Computed values

We ran the study of a defect (r2SCAN+rVV10, against HSE06's band edges) on a rhodium-on-nitrogen substitution in C5H4O2N4 (P-1) and found that its defect's formation energy in mid-gap, under the growth that favours it is 2.32 eV.
When a rhodium-on-silicon substitution in zinc-blende Ge0.5Si0.5 is calculated with the study of a defect (r2SCAN, against HSE06's band edges), the defect's formation energy in mid-gap, under the growth that favours it is 2.46 eV.
We ran the study of a defect (r2SCAN, against HSE06's band edges, with one trapped carrier's self-interaction removed) on an interstitial sodium atom in wolframite-type GaTaO4 (P2/c) and found that its defect's formation energy in mid-gap, under the growth that favours it is 2.14 eV and its interstitial's formation energy in mid-gap, from its element is 0.18 eV.
When an interstitial lithium atom in neodymium aluminum oxide (NdAlO3) (Imma) is calculated with the study of a defect (r2SCAN, against HSE06's band edges, with one trapped carrier's self-interaction removed), the defect's formation energy in mid-gap, under the growth that favours it is 1.74 eV and the mid-gap cost of interstitial Li from its element is 1.49 eV.
We ran the study of a defect (r2SCAN+rVV10, against HSE06's band edges) on a phosphorus-on-tellurium substitution in zinc beryllium telluride (Zn3BeTe4) (Pmn21) and found that its defect's formation energy in mid-gap, under the growth that favours it is -0.04 eV.
When an interstitial copper atom in InSiTe3 (P-31m) is calculated with the study of a defect (r2SCAN+rVV10, against HSE06's band edges), the defect's formation energy in mid-gap, under the growth that favours it is 0.59 eV and the interstitial's formation energy in mid-gap, from its element is 0.51 eV.
When a vanadium-on-aluminum substitution in indium aluminum phosphide (InAl2P3) (Cmc21) is calculated with the study of a defect (r2SCAN, against HSE06's band edges), the defect's formation energy in mid-gap, under the growth that favours it is 1.48 eV.
When an interstitial lithium atom in LaBiMgTiO6 (R3) is calculated with the study of a defect (r2SCAN, against HSE06's band edges, with one trapped carrier's self-interaction removed), the defect's formation energy in mid-gap, under the growth that favours it is 2.03 eV and the mid-gap cost of interstitial Li from its element is -0.35 eV.